AgTl$_{3}$S$_{2}$ [C2/m] by r2SCAN+rVV10 → unit cell volume (24 atoms) 655.0 Å³, volume per atom 27.29 Å³
Mo$_{2}$RuSe$_{4}$ [P$\bar{1}$] by PBEsol → unit cell volume (Z = 2) 290.4 Å³, volume per atom 20.74 Å³